r2SCAN predicts that Ga5HfPt (space group P4/mmm) has an E above hull of 79 meV/atom, a cohesion energy of 4.17 eV atom⁻¹, an electronic DOS g(E_F) of 0.36 per eV per atom, an unrenormalized Sommerfeld coefficient γ_0 of 5.88 mJ/(mol K²), a ρ_calc of 9.97 g/cm^3 and a formation energy E_f calculated with spin–orbit coupling (SOC) of -0.418 eV atom⁻¹. r2SCAN gives Ag5Au4Sn (space group C2/m) an E above hull of 66 meV/atom, a cohesion energy of 3.15 eV atom⁻¹, an electronic DOS g(E_F) of 0.29 per eV per atom, an unrenormalized Sommerfeld coefficient γ_0 of 6.8 mJ/(mol K²), a ρ_calc of 13.31 g/cm^3 and a formation energy E_f calculated with spin–orbit coupling (SOC) of -0.011 eV atom⁻¹. r2SCAN predicts that Ga4Mn3 (space group C2/m) has an E above hull of 58 meV/atom, a cohesion energy of 3.16 eV atom⁻¹, an electronic DOS g(E_F) of 0.48 per eV per atom, an unrenormalized Sommerfeld coefficient γ_0 of 7.98 mJ/(mol K²) and a ρ_calc of 6.95 g/cm^3. r2SCAN predicts that CuGaIn (space group Pmmm) has an E above hull of 64 meV/atom, a cohesion energy of 3.07 eV atom⁻¹, an electronic DOS g(E_F) of 0.27 per eV per atom, an unrenormalized Sommerfeld coefficient γ_0 of 1.92 mJ/(mol K²) and a ρ_calc of 7.67 g/cm^3. r2SCAN gives MoRh4V3 (space group Pmma) an E above hull of 51 meV/atom, a cohesion energy of 5.51 eV atom⁻¹, an electronic DOS g(E_F) of 0.91 per eV per atom, an unrenormalized Sommerfeld coefficient γ_0 of 17.12 mJ/(mol K²) and a ρ_calc of 9.95 g/cm^3. r2SCAN gives Y6Co2Ge (space group Immm) an E above hull of 61 meV/atom, a cohesion energy of 4.49 eV atom⁻¹, an electronic DOS g(E_F) of 0.68 per eV per atom, an unrenormalized Sommerfeld coefficient γ_0 of 14.49 mJ/(mol K²) and a ρ_calc of 5.42 g/cm^3. r2SCAN gives Hf4MnRu3 (space group Pmmm) an E above hull of 37 meV/atom, a cohesion energy of 6.59 eV atom⁻¹, an electronic DOS g(E_F) of 0.31 per eV per atom, an unrenormalized Sommerfeld coefficient γ_0 of 5.92 mJ/(mol K²), a ρ_calc of 13.46 g/cm^3 and a formation energy E_f calculated with spin–orbit coupling (SOC) of -0.657 eV atom⁻¹. r2SCAN gives In4Y5Zn (space group P4/mmm) an E above hull of 24 meV/atom, a cohesion energy of 3.74 eV atom⁻¹, an electronic DOS g(E_F) of 0.41 per eV per atom, an unrenormalized Sommerfeld coefficient γ_0 of 9.7 mJ/(mol K²) and a ρ_calc of 6.27 g/cm^3. r2SCAN gives La2Pd6Si (space group P-3m1) an E above hull of 43 meV/atom, a cohesion energy of 4.98 eV atom⁻¹, an electronic DOS g(E_F) of 0.58 per eV per atom, an unrenormalized Sommerfeld coefficient γ_0 of 12.24 mJ/(mol K²) and a ρ_calc of 9.31 g/cm^3. r2SCAN gives Sc3RhIn2AlGe2 (space group Amm2) an E above hull of 45 meV/atom, a cohesion energy of 4.51 eV atom⁻¹, an electronic DOS g(E_F) of 0.34 per eV per atom, an unrenormalized Sommerfeld coefficient γ_0 of 7.20 mJ/(mol K²) and a ρ_calc of 6.23 g/cm^3. r2SCAN+rVV10 gives NbS4Ti (space group C2/m) an E above hull of 24 meV/atom, a cohesion energy of 5.35 eV atom⁻¹, an electronic DOS g(E_F) of 0.39 per eV per atom, an unrenormalized Sommerfeld coefficient γ_0 of 5.52 mJ/(mol K²) and a ρ_calc of 3.85 g/cm^3. r2SCAN predicts that BiCa2F2 (space group I4/mmm) has an E above hull of 0.0 meV/atom, a cohesion energy of 4.58 eV atom⁻¹, an electronic DOS g(E_F) of 0.12 per eV per atom, an unrenormalized Sommerfeld coefficient γ_0 of 1.40 mJ/(mol K²), a ρ_calc of 5.36 g/cm^3 and a formation energy E_f calculated with spin–orbit coupling (SOC) of -2.939 eV atom⁻¹.